Computed values

HSE06 run on tetragonal AgWZr (P4/nmm) finished: enthalpy of formation = 0.01 eV/atom
r²SCAN+rVV10 run on monoclinic Zn2Cd2Te3Se (C2) finished: volume per atom = 29.6 Å3/atom